Calculated properties

crystal; symmetry; functional; remark; result; lab value
Ti4Al2CN; P-3m1; r²SCAN; -; "ρ 4.19 g/cm³; energy relative to competing phases 4 meV/atom; cohesive energy of the solid 5.82 eV atom⁻¹; electronic density of states at the Fermi level N(E_F) 0.51 per eV per atom"; Ti2AlC0.5N0.5 (alloy, 211 MAX phase, P63/mmc): density = 4.2 g/cm³
amorphous Ni64Ir18P18; -; r²SCAN; a learned potential made the glass; mass density 11.1 g/cm³; -
PbSnTe2; R-3m; r2SCAN+rVV10; -; "ρ 7.28 g/cm³; energy relative to competing phases 5 meV/atom; cohesive energy of the solid 3.25 eV atom⁻¹"; -
Hf0.58Sc0.23Al0.19O1.79 glass; -; r2SCAN+rVV10; a learned potential made the glass; mass density 7.26 g/cm³; -
LiThRh2; P4/mmm; r²SCAN; -; "ρ 10.67 g/cm³; energy relative to competing phases -68 meV/atom; cohesive energy of the solid 5.30 eV atom⁻¹; electronic density of states at the Fermi level N(E_F) 0.32 per eV per atom"; -
non-crystalline Co68Nb16Si16; -; r²SCAN; a learned potential made the glass; mass density 8.21 g/cm³; -
Heusler YPd2Sb; -; r²SCAN; elastically unstable; ρ 9.05 g/cm³; -
IrGa3; P42/mnm; r²SCAN; -; "ρ 9.49 g/cm³; energy relative to competing phases 31 meV/atom; cohesive energy of the solid 4.29 eV atom⁻¹"; -